We ran PET-OMat-S (machine-learned potential) on CoFeNi<sub>2</sub> (R3m, No. 160) and found that its unit cell volume (hexagonal axes) is 269.3 Å³, its number of formula units Z is 6 and its volume per atom is 11.22 Å³.
We ran GGA-PBE on PdPtSi<sub>4</sub>Ti<sub>2</sub> (Pm, No. 6) and found that its cell volume V is 119.6 Å³ and its number of atoms in the cell is 8.
When Br<sub>2</sub>Cl<sub>4</sub>Cs<sub>2</sub>Te (I4/mmm, No. 139) is calculated with GGA-PBEsol, the volume of the unit cell (18 atoms) is 595.2 Å³.
When HfGeO<sub>4</sub> (hafnium germanate) (P4/nbm, No. 125) is calculated with HSE, the volume of the conventional unit cell (Z = 2) is 121.9 Å³.
We ran PET-OMat-S (machine-learned potential) on MoTi (C2/m, No. 12) and found that its cell volume is 194.0 Å³ and its number of atoms in the cell is 12.
When As<sub>4</sub>B<sub>3</sub>In<sub>2</sub>Sb (Cm, No. 8) is calculated with MACE-MPA-0 (machine-learned potential), the unit-cell volume is 398.8 Å³, the number of atoms in the cell is 20 and the volume per atom is 19.94 Å³.
When AuCuNi<sub>2</sub>Te<sub>8</sub> (C2/m, No. 12) is calculated with GGA-PBEsol, the unit-cell volume (Z = 2) is 552.7 Å³ and the volume per atom is 23.03 Å³.
We ran GGA-PBEsol on CdGa<sub>2</sub>Nb (P4/mmm, No. 123) and found that its volume of the unit cell (Z = 1) is 66.67 Å³.
When simple cubic bismuth (Pm-3m, No. 221) is calculated with PBE+D3(BJ), the unit-cell volume (1 atom) is 34.25 Å³ and the volume per atom is 34.25 Å³.
When MoO<sub>8</sub>V<sub>2</sub> (P2<sub>1</sub>/m, No. 11) is calculated with r2SCAN+rVV10, the unit cell volume (66 atoms) is 897.6 Å³.
We ran r²SCAN on Cu2MgIn2S5 (C2221) and found that its cell volume V (Z = 4) is 860.0 Å³ and its volume per atom is 21.50 Å³.
When Al<sub>2</sub>GaInSb<sub>4</sub> (Amm2, No. 38) is calculated with r²SCAN, the cell volume V (16 atoms) is 490.8 Å³ and the volume per atom is 30.68 Å³.
We ran GGA-PBEsol on C<sub>4</sub>Nb<sub>2</sub>TaW (Pmm2, No. 25) and found that its unit cell volume is 88.25 Å³ and its number of formula units Z is 1.
We ran PET-OMAD-S (machine-learned potential) on TaSi2 (Fddd) and found that its cell volume (Z = 8) is 343.9 Å³.
We ran GGA-PBEsol on HfIn<sub>2</sub>O<sub>4</sub>Pb (P-3m1, No. 164) and found that its unit cell volume is 163.0 Å³ and its number of atoms in the cell is 8.
We ran MACE-MPA-0+D3(BJ) (machine-learned potential) on GaO<sub>3</sub>Sc (Cm, No. 8) and found that its volume of the conventional unit cell is 228.2 Å³ and its number of atoms in the cell is 20.